{"formula": "In2SiS3", "sg": "P-1", "case": "two-dimensional crystal, 2 layers", "xc": "DFT-HSE06", "calculated band-gap energy [eV]": 2.49}